Computed values

Crystal & Space group & Functional & Result \\
\hline
TiZr₂Pb₃O₉ & Cm & DFT-r2SCAN & largest Pockels coefficient 30.2 pm/V; largest n3r 397 pm/V; largest n3r over the permittivity along the field 6.63 pm/V \\
Ba2ScO3F & I4mm & DFT-r2SCAN & largest Pockels coefficient 3.48 pm/V; largest n3r 23.5 pm/V; largest n3r over the permittivity along the field 1.90 pm/V \\
Cu₃TaTe₄ (copper tantalum telluride) & P4̄3m & r2SCAN and r2SCAN+rVV10 & largest Pockels coefficient 1.22 pm/V; largest n3r 32.0 pm/V; largest n3r over the permittivity along the field 3.50 pm/V; refractive index 2.974 \\
CsBe2(BO3)F2 & R32 & DFT-r2SCAN & largest Pockels coefficient 0.43 pm/V; largest n3r 1.48 pm/V; largest n3r over the permittivity along the field 0.30 pm/V \\